r2SCAN+rVV10 run on SrBr2·2H2O [C2/m] finished: conduction-band effective mass = 0.41 m_0
diffusion Monte Carlo on cohesion (with LDA's fixed nodes) run on anti-bixbyite trimagnesium dinitride finished: diffusion Monte Carlo cohesive energy = 3.72 eV/atom; vs observed: cohesive energy = 439.58 kcal/mol (0 K)
r2SCAN+rVV10 run on C30H24O4P2 [P-1] finished: average Bader charge of C = -0.09 e, average Bader charge of H = 0.08 e, average Bader charge of P = 3.43 e, average Bader charge of O = -1.46 e
r2SCAN+U run on La2NiSnO6 [P2_1/c] finished: n-type DOS effective mass = 3.0 m_0, electron effective density of states (Nc) at 300 K = 1.3e+20 cm^-3, energy distance to the next-lowest conduction band with the same spin orientation = 0.13 eV, hole effective mass mp* = 1.4 m_0, valence-band density-of-states effective mass = 2.7 m_0, NV (300 K) = 1.1e+20 cm^-3
DFT (r2SCAN) run on MoCr2Ga [P42/mmc] finished: net magnetization = 0.00 Bohr magnetons per atom
DFT (r2SCAN) run on Ca2InGaO5 [Cmc21] (remark: signs depend on the cell's orientation) finished: electro-optical coefficient r23 = 1.72 pm/V, electro-optical coefficient r42 = 1.71 pm/V, electro-optical coefficient r51 = -0.52 pm/V, electro-optical coefficient r13 = -0.43 pm/V, electro-optical coefficient r33 = -0.43 pm/V
r2SCAN+rVV10 run on disodium tin hexahydroxide [R-3] finished: conduction-band effective mass = 0.45 m_0
DFT (r2SCAN) run on Sc5Rh4Al [P4/mmm] finished: 3d-projected local density of states at the Fermi level per eV per scandium atom = 0.30, 4d-projected local density of states at the Fermi level per eV per rhodium atom = 0.27, 3p-projected local density of states at the Fermi level per eV per aluminum atom = 0.20